Calculated properties

| compound | space group | functional | result |
|---|---|---|---|
| Ba₂Al₃Ge | Pmm2 | DFT-r2SCAN | Ge 4p orbital occupancy per atom 3.4; occupied Ge 4p band centre relative to EF -2.34 eV |
| Rb2GaNp3O12 | C2/m | r2SCAN+U | Np 6d orbital occupancy per atom 1.7; normalized first moment of the occupied Np 6d projected density of states about the VBM -3.22 eV; Np 5f orbital occupancy per atom 3.5; normalized first moment of the occupied Np 5f projected density of states about the VBM -1.64 eV; O 2p orbital occupancy per atom 4.5; normalized first moment of the occupied O 2p projected density of states about the VBM -2.17 eV |